{"formula": "B3Na2Si", "sg": "R-3m", "xc": "r2SCAN+rVV10", "total spin moment [μB per formula unit]": 0.00}
{"formula": "CrPSe3", "sg": "C2/m", "xc": "r2SCAN meta-GGA", "total spin moment [μB per formula unit]": 2.65}
{"formula": "CoMnCrO4", "sg": "P4122", "xc": "r2SCAN+U", "total spin moment [μB per formula unit]": 4.00}
{"formula": "Cr2NiAs3", "sg": "R-3c", "xc": "r2SCAN meta-GGA", "total spin moment [μB per formula unit]": 0.00}
{"formula": "Ca3CuGa2P3S", "sg": "R3m", "xc": "r2SCANh", "total spin moment [μB per formula unit]": 0.00}
{"formula": "BNTe3", "sg": "P321", "xc": "r2SCAN meta-GGA", "total spin moment [μB per formula unit]": 0.00}
{"formula": "BaMnSbBi", "sg": "I4/mmm", "xc": "r2SCAN meta-GGA", "total spin moment [μB per formula unit]": 0.00}
{"formula": "Na4Pd3PaO8", "sg": "C2/m", "xc": "r2SCAN meta-GGA", "total spin moment [μB per formula unit]": 1.00}